Simulation summary

According to r2SCAN+rVV10, the Ca<sub>2</sub>N–PtSe<sub>2</sub> monolayer interface (remark: the sheet didn't stay whole) has a unrelaxed work of separation of 2.080 J/m², a spacing of 2.442 Å, a work function of the contact of 3.592 eV and a change of vacuum level on adding the sheet of 1.149 eV.
According to r2SCAN+rVV10, MgBi<sub>2</sub> (I4/mmm, no. 139) has a plasma frequency of 7.31 eV, a rms Fermi velocity of 11.9 ×10⁵ m/s, a resistivity times mean free path of 11.4 ×10⁻¹⁶ Ω m², a lowest plasma frequency of 4.34 eV, a highest plasma frequency of 8.41 eV and a resistivity times mean free path along best axis of 8.75 ×10⁻¹⁶ Ω m².
According to r2SCAN with HSE06 band edges, Dy incorporated on the Cu sublattice in CuZn<sub>2</sub>AlS<sub>4</sub> (I-42m, no. 121) (at the defect's most favorable μ limit) (remark: further charges may be stable) has a formation energy with Fermi level in mid gap of 3.00 eV.
According to BEEF-vdW, Pd<sub>3</sub>AgSn<sub>2</sub>Sb<sub>6</sub> (R-3, no. 148) has a volume of 25.2 Å³/atom.